According to r²SCAN+rVV10, monoclinic MnNa2Te6Zr2 (C2/m, no. 12) has a Na-site Vzz of 0.115 ×10²¹ V/m², a ηQ(Na) of 0.71, a Na quadrupolar coupling magnitude of 0.289 MHz, a highest Na NQR frequency of 0.156 MHz, a Mn-site Vzz of -0.77 ×10²¹ V/m² and a ηQ(Mn) of 0.56.
At the r²SCAN level, orthorhombic Co2N (Pnnm, no. 58) shows a Co-site Vzz of -4.61 ×10²¹ V/m², a ηQ(Co) of 0.56, a Co quadrupolar coupling magnitude of 46.9 MHz, a highest Co NQR frequency of 9.71 MHz, a N-site Vzz of 0.60 ×10²¹ V/m² and a ηQ(N) of 0.37.
At the r²SCAN level, monoclinic CoPt6Rh2 (C2/m, no. 12) shows a Co-site Vzz of 5.47 ×10²¹ V/m², a ηQ(Co) of 0.23, a Co quadrupolar coupling magnitude of 55.6 MHz, a highest Co NQR frequency of 11.8 MHz, a Rh-site Vzz of 1.94 ×10²¹ V/m² and a ηQ(Rh) of 0.81.
According to r²SCAN+rVV10, tetragonal Cd2MgSe4Zn (I-4, no. 82) has a Mg-site Vzz of -0.23 ×10²¹ V/m², a ηQ(Mg) of 0.00, a Mg quadrupolar coupling magnitude of 1.11 MHz, a highest Mg NQR frequency of 0.334 MHz, a Zn-site Vzz of -0.23 ×10²¹ V/m² and a ηQ(Zn) of 0.00.
According to r²SCAN+rVV10, monoclinic Cl3GaRb (P2_1/c, no. 14) has a Rb-site Vzz of 2.50 ×10²¹ V/m², a ηQ(Rb) of 0.96, a Rb quadrupolar coupling magnitude of 8.07 MHz, a highest Rb NQR frequency of 4.61 MHz, a Ga-site Vzz of -9.49 ×10²¹ V/m² and a ηQ(Ga) of 0.28.
At the r²SCAN+rVV10 level, rhombohedral C2CdLi2O6 (R-3, no. 148) shows a C-site Vzz of 3.08 ×10²¹ V/m², a ηQ(C) of 0.00, an O-site Vzz of 12.2 ×10²¹ V/m², a ηQ(O) of 0.99, an O quadrupolar coupling magnitude of 7.56 MHz and a highest O NQR frequency of 2.00 MHz.
At the r²SCAN level, BaMg3Ni (Pm-3m) shows a Ba-site Vzz of 0.00 ×10²¹ V/m², a Mg-site Vzz of -2.93 ×10²¹ V/m², a ηQ(Mg) of 0.00, a Mg quadrupolar coupling magnitude of 14.1 MHz, a highest Mg NQR frequency of 4.23 MHz and a Ni-site Vzz of 0.00 ×10²¹ V/m².
At the r²SCAN level, cubic PaPt5 (F-43m, no. 216) shows a Pa-site Vzz of 0.00 ×10²¹ V/m².
According to r²SCAN+U, CrSiF6 (P-1) has a Cr-site Vzz of -8.63 ×10²¹ V/m², a ηQ(Cr) of 0.02, a Cr quadrupolar coupling magnitude of 31.3 MHz, a highest Cr NQR frequency of 15.7 MHz, a Si-site Vzz of -2.85 ×10²¹ V/m² and a ηQ(Si) of 0.06.
According to r²SCAN+rVV10, monoclinic K3LaSe6Y2 (C2/m, no. 12) has a La-site Vzz of 4.57 ×10²¹ V/m², a ηQ(La) of 0.01, a La quadrupolar coupling magnitude of 22.8 MHz, a highest La NQR frequency of 4.88 MHz, an Y-site Vzz of 1.05 ×10²¹ V/m² and a ηQ(Y) of 0.01.
At the r²SCAN level, trigonal Ag2F9K3Pd (P-3m1, no. 164) shows an Ag-site Vzz of -0.129 ×10²¹ V/m² and a ηQ(Ag) of 0.00.
At the r²SCAN level, orthorhombic Au2TiZn2 (Cmcm, no. 63) shows a Ti-site Vzz of 1.00 ×10²¹ V/m², a ηQ(Ti) of 0.47, a Ti quadrupolar coupling magnitude of 5.98 MHz and a highest Ti NQR frequency of 1.25 MHz.
According to r²SCAN, rhombohedral Au2CuSc4Zn (R-3m, no. 166) has a Cu-site Vzz of 0.30 ×10²¹ V/m², a ηQ(Cu) of 0.00, a Cu quadrupolar coupling magnitude of 1.60 MHz, a highest Cu NQR frequency of 0.799 MHz, a Zn-site Vzz of -0.51 ×10²¹ V/m² and a ηQ(Zn) of 0.00.
At the r²SCAN+U level, VSi2O6 (Pbca) shows a V-site Vzz of 9.66 ×10²¹ V/m², a ηQ(V) of 0.38, a V quadrupolar coupling magnitude of 12.1 MHz and a highest V NQR frequency of 2.56 MHz.
According to r²SCAN, rhombohedral AlGa12Zn7 (R-3, no. 148) has an Al-site Vzz of 1.27 ×10²¹ V/m², a ηQ(Al) of 0.00, an Al quadrupolar coupling magnitude of 4.49 MHz and a highest Al NQR frequency of 1.35 MHz.
According to r²SCAN+U, MnFe3V2(PO4)6 (P1) has a Mn-site Vzz of -8.64 ×10²¹ V/m², a ηQ(Mn) of 0.22, a Mn quadrupolar coupling magnitude of 69.0 MHz and a highest Mn NQR frequency of 20.5 MHz.